Within r2SCAN, orthorhombic Sr$_3$AlP$_3$ (Cmce, No. 64) is found to have a cell volume V (56 atoms) of 1501 Å³. CaAg3Al5 (Cmcm) was studied in r2SCAN, where its cell volume (Z = 4) equals 704.5 Å³ and its volume per atom equals 19.57 Å³. Within PET-OMat-S (machine-learned potential), rhombohedral Rh$_2$Pt$_3$ (R$\bar{3}$m, No. 166) is found to have a unit cell volume (hexagonal axes) of 225.0 Å³ and a number of atoms in the cell of 15. Within r2SCAN+rVV10, monoclinic Ba$_2$LaPaS$_6$ (P2$_1$/c, No. 14) is found to have a volume of the conventional unit cell of 580.2 Å³ and a number of formula units Z of 2. Within r2SCAN, triclinic TaSiC$_2$ (P1, No. 1) is found to have a unit-cell volume of 93.94 Å³, a number of atoms in the cell of 8 and a volume per atom of 11.74 Å³. monoclinic Y$_3$Zr$_3$SbAs$_5$ (Cm, No. 8) was studied in r2SCAN, where its unit-cell volume (Z = 2) equals 552.7 Å³ and its volume per atom equals 23.03 Å³. monoclinic Hf$_2$WCr$_2$Mo (C2/m, No. 12) was studied in MACE-MPA-0 (machine-learned potential), where its volume of the unit cell equals 198.9 Å³, its number of formula units Z equals 2 and its volume per atom equals 16.58 Å³. Within PBEsol, Co2PtSiO4 (Fmm2) (remark: doubtful: it relaxed to a cell whose proportions differ from the given one's by over 8%) is found to have a unit cell volume of 370.5 Å³, a number of atoms in the cell of 32 and a volume per atom of 11.58 Å³. Within PBEsol, monoclinic AlIn$_3$N$_2$PAs (Pm, No. 6) is found to have a unit-cell volume (8 atoms) of 152.0 Å³ and a volume per atom of 19.00 Å³. Within r2SCAN+U, rhombohedral Fe$_5$Nb(PO$_4$)$_6$ (R3, No. 146) is found to have a unit cell volume (hexagonal axes) of 1334 Å³ and a number of atoms in the cell of 108. Within BEEF-vdW, perovskite BaZrS3 (Pnma) is found to have a cell volume (20 atoms) of 509.6 Å³. tetragonal Ti$_{12}$PdIn$_3$ (P4/mmm, No. 123) was studied in r2SCAN, where its unit cell volume (16 atoms) equals 287.4 Å³ and its volume per atom equals 17.96 Å³. Within PBEsol, cubic ZnCu$_2$Ge (Fm$\bar{3}$m, No. 225) is found to have a unit cell volume (Z = 4) of 212.4 Å³. orthorhombic CeAc$_2$N$_3$ (Cmc2$_1$, No. 36) was studied in r2SCAN, where its volume of the unit cell (Z = 4) equals 559.9 Å³ and its volume per atom equals 23.33 Å³. monoclinic Cu$_2$CdTiSTe$_3$ (Cm, No. 8) was studied in SevenNet-0 (machine-learned potential), where its unit cell volume equals 436.9 Å³ and its number of atoms in the cell equals 16. Within LDA, GeCdZn4O6 (R3) is found to have a cell volume (hexagonal axes, 36 atoms) of 441.1 Å³. Within r2SCAN, tetragonal UNi$_2$Si$_2$ (I4/mmm, No. 139) is found to have a volume of the unit cell of 149.4 Å³ and a number of formula units Z of 2. Within r2SCAN, tetragonal BaSrRu$_2$O$_6$ (P4/mmm, No. 123) is found to have a unit cell volume of 126.1 Å³ and a number of formula units Z of 1. Within r2SCAN, cubic Ni$_7$Ge (Fm$\bar{3}$m, No. 225) is found to have a unit cell volume of 345.9 Å³ and a number of atoms in the cell of 32. tetragonal Mg(HF$_2$)$_2$ (P4/nbm, No. 125) was studied in r2SCAN+rVV10, where its unit cell volume (Z = 2) equals 118.9 Å³ and its volume per atom equals 8.490 Å³. orthorhombic Sc$_2$Si (Cmcm, No. 63) was studied in SevenNet-l3i5 (machine-learned potential), where its conventional cell volume equals 249.4 Å³ and its number of formula units Z equals 4. Within MACE-MPA-0 (machine-learned potential), monoclinic Au$_2$Ni$_3$Sn$_2$ (Cm, No. 8) is found to have a unit cell volume (Z = 2) of 239.0 Å³. Within r2SCAN, hexagonal NaZr$_4$(CN$_2$)$_2$N$_4$ (P$\bar{6}$m2, No. 187) is found to have a unit cell volume (15 atoms) of 191.4 Å³ and a volume per atom of 12.76 Å³. Within r2SCAN, orthorhombic Pr$_2$Ni$_3$Ge$_5$ (Ibam, No. 72) is found to have a cell volume of 690.8 Å³ and a number of formula units Z of 4.